## Co4Pd5 in I4/mmm
EAM (force field) results
cell volume V: 240.3 Å³
number of atoms in the cell: 18
volume per atom: 13.35 Å³

## orthorhombic Ca$_{3}$Cu$_{2}$ in Immm
PBEsol results
unit-cell volume: 259.9 Å³
number of formula units Z: 2
volume per atom: 25.99 Å³

## TiTa8AlC6 in P-6m2
PBEsol results
unit cell volume (16 atoms): 204.4 Å³
volume per atom: 12.78 Å³

## monoclinic K$_{8}$HfMo$_{6}$O$_{24}$ in P2$_{1}$/c
r2SCAN results
unit cell volume (Z = 2): 1382 Å³

## orthorhombic MoNi$_{2}$Cu in Pmmn
r2SCAN results
unit-cell volume (80 atoms): 952.0 Å³

## trigonal VWSi$_{2}$C$_{4}$ in P3m1
r²SCAN+SOC results
unit cell volume (Z = 1): 89.08 Å³

## cubic W$_{6}$NiGa in Pm$\bar{3}$
PET-MAD-S 1.6 (machine-learned potential) results
conventional cell volume (Z = 1): 120.4 Å³
volume per atom: 15.05 Å³

## AlIn2GaTe4 in I222
PBEsol results
unit cell volume: 449.5 Å³
number of formula units Z: 2